First-principles data

r²SCAN+rVV10 with HSE06 band edges gives trigonal zirconium diselenide (0001)/cubic thallium hexachloroplatinate (111) a valence offset (film less substrate) of 1.18 eV and a conduction offset (film less substrate) of -0.532 eV.
HSE06 gives the V_{Mg} defect in magnesium copper arsenide (MgCuAs) (P4/nmm) a transition level above valence band (0/-1) of 0.00 eV, a transition level below conduction band (0/-1) of 0.23 eV, a transition level above valence band (-1/-2) of 0.02 eV and a transition level below conduction band (-1/-2) of 0.21 eV.
MACE-MPA-0 (machine-learned potential) predicts that Ru2Co2Ni5 (C2/m) (remark: without LO-TO splitting) has a top optical phonon of 230 cm⁻¹.
HSE06 predicts that Be5PoTe4 (R3m) has a calculated least direct gap of 3.41 eV.
r2SCAN predicts that LaCrOS2 (Pnma) (at 300 kelvin) has a median free path (heat carriers) of 39 nm, a median speed (heat carriers) of 2.8 km/s and a median lifetime (heat carriers) of 13 ps.
r²SCAN with HSE06 band edges predicts that the N_{O} defect in lanthanum palladium oxide (La2Pd2O5) (P42/m) (Wyckoff position 8k (0.2, 0.59, 0.24)) has an emission width at 300 K (hole capture at charge -1) of 0.41 eV.
HSE06+D3(BJ) gives Pd3TaTeSe7 (Pm) (-2.4% uniaxial deformation along [001]) a volume of 20 Å³ per atom.
HSE06 predicts that scandium chloride (ScCl) (R-3m) has a sizes of the largest moments within atomic spheres (Sc) of 0.36 μB.